At the DFT-HSE06 level, AgGaOS (No. 24) shows a mean O–neighbor distance (4 nearest neighbors) of 2.217 Å.